Within r²SCAN+D3(BJ), Br1 C1 Cl1 Y2 [#8] (R3m-ordered) is found to have a cell volume per atom of 22.6 A^3/atom.
Within r²SCAN, Sc6GeAs2S3 [C2/m] is found to have an interband part of Im ε(ω) at a photon energy of 3 eV of 8.8 and an interband part of Im ε(ω) at a photon energy of 5 eV of 7.3.
Within HSE06 + SOC, an InGaN (In fraction 0.125)/AlGaN (Al fraction 0.1875) heterostructure (substrate: GaN(0001)) (remark: this method failed a lab check: barrier for holes) is found to have a valence band offset (In0.125Ga0.875N relative to Al0.1875Ga0.8125N) of 0.275 eV.
Electrons in the conduction band of Li1 O7 P2 Sc1 [#4] was studied in r²SCAN + SOC (remark: The electrons are so heavy that they may hop rather than move in bands, which the calculation assumes), where its Seebeck coefficient at 600 K and a carrier concentration of 1e+18 cm⁻³ equals -761 μV K⁻¹, its Seebeck coefficient at 600 K and a carrier concentration of 1e+19 cm⁻³ equals -562 μV K⁻¹, its Seebeck coefficient at 600 K and a carrier concentration of 1e+20 cm⁻³ equals -365 μV K⁻¹ and its Seebeck coefficient at 600 K and a carrier concentration of 1e+21 cm⁻³ equals -171 μV K⁻¹.
The Mg_Si-Mg_Si complex in beta-Si3N4 was studied in r²SCAN (remark: the host may rearrange around Mg_Si–Mg_Si(0); the host may rearrange around Mg_Si–Mg_Si(-1)), where its ε(-1/0) − Ev equals 0.61 eV.
Within r²SCAN, In1 Mg2 Rh4 Sn1 [#123] is found to have an elastic constant C11 of 282 GPa, an elastic constant C12 of 87.4 GPa, an elastic constant C13 of 112 GPa, an elastic constant C33 of 255 GPa, an elastic constant C44 of 97.4 GPa and an elastic constant C66 of 71.1 GPa.
Within r²SCAN, L12 LaPb3 [#221] is found to have a Bader volume averaged over La sites of 24.6 Å^3 and a Bader volume averaged over Pb sites of 32.2 Å^3.
Mn1 Po3 Th1 [#63] was studied in HSE, where its theoretical minimum direct band gap equals 0.79 eV.